DFT (r2SCAN) gives monoclinic K$_{3}$CaPu$_{2}$O$_{6}$ (space group C2/m, #12) a magnetic moment of 9.0 μB per formula unit.
DFT (LDA) gives B2 NiMn (space group Pm$\bar{3}$m, #221) a total magnetic moment per formula unit of 4.31 μB.
DFT (r2SCAN) gives monoclinic Fe$_{2}$Ni$_{3}$ (space group C2/m, #12) a net moment of 7.96 μB/formula unit.
DFT-PBE predicts that hexagonal NiAg (space group P$\bar{6}$m2, #187) (remark: doubtful) has a net magnetic moment of 0.21 μB/formula unit.
DFT-PBEsol gives NiCo4 (space group I4/mmm) (remark: another spin order may be lower) a magnetic moment of 7.11 μB/formula unit.
r²SCAN+rVV10 predicts that cubic ReMn$_{2}$CuH$_{6}$ (space group Fm$\bar{3}$m, #225) has a total magnetic moment of 0.00 μB/formula unit.
r²SCAN+U predicts that tetragonal Cu$_{3}$NbO$_{4}$ (space group I$\bar{4}$2m, #121) has a total magnetic moment of 0.00 μB per formula unit.
DFT (r2SCAN) gives orthorhombic TaMnIrPt (space group Pmmm, #47) a magnetic moment per formula unit of 2.87 μB.
DFT-PBEsol gives orthorhombic chromium(III) vanadate (space group Cmcm, #63) (remark: not the ground state) a total magnetization per formula unit of 3.0 Bohr magnetons.
hybrid DFT (HSE06) gives tetragonal CaThV$_{2}$O$_{8}$ (space group I$\bar{4}$m2, #119) a total magnetic moment of 0.00 μB/formula unit.
DFT (r2SCAN) predicts that trigonal La$_{4}$Cu$_{3}$Si$_{3}$HI (space group P3m1, #156) (remark: the magnetic order is undecided) has a net moment per formula unit of 0.68 μB.
HSE06+D3 predicts that monoclinic BiCuF$_{8}$ (space group C2/m, #12) has a total magnetic moment of 0.00 μB/formula unit.
DFT (r2SCAN) predicts that orthorhombic UReB$_{4}$ (space group Cmmm, #65) has a total magnetic moment of 0.00 μB per formula unit.
DFT-PBEsol gives Li2FeSiO4 (space group Amm2) a magnetic moment of 0.00 μB/formula unit.
r²SCAN+rVV10 gives Sb2TeI2O15 (space group R3c) a magnetic moment per formula unit of 0.00 μB.
DFT (r2SCAN) predicts that Sc5Pt2Cu3Sn3Sb2 (space group C2) has a magnetic moment of 0.00 μB per formula unit.